crystal; space group; functional; result
MgZn4Be3Te8; P-4; r2SCAN; "unit cell volume 429.1 Å³; number of atoms in the cell 16; volume per atom 26.82 Å³"
Sr2Bi2O2S3; C2/m, No. 12; r2SCAN; "unit cell volume 411.8 Å³; number of atoms in the cell 18; volume per atom 22.88 Å³"
SrC2; P42/mnm; optB88-vdW; unit cell volume (Z = 2) 123.4 Å³
(NH4)3CsSn4F12; R3, No. 146; r2SCAN; "unit cell volume (hexagonal axes) 1351 Å³; number of atoms in the cell 96; volume per atom 14.07 Å³"